formula & symmetry & method & remark & result \\
\hline
CrNi5 & No. 65 & HSE06 & - & total magnetic moment per formula unit 7.88 μB \\
Hf5Si3C & No. 193 & r2SCAN & - & net moment 0.00 μB/formula unit \\
AgCuF3 & No. 15 & r2SCAN & - & total magnetic moment per formula unit 0.00 μB \\
BaCaFe & No. 11 & PBEsol+SOC & another spin order may be lower & magnetic moment 2.22 μB/formula unit \\
Rb5Sc3Mo2S10 & No. 12 & r2SCAN & - & magnetic moment 0.00 μB per formula unit \\
Pd7Fe & No. 225 & TM & - & total magnetization per formula unit 5.96 Bohr magnetons \\
Rb2LiFeF6 & No. 225 & r2SCAN+U & - & net magnetic moment 0.00 μB/formula unit \\
Tl8Se7 & No. 225 & r2SCAN & - & total spin moment 0.00 μB/formula unit \\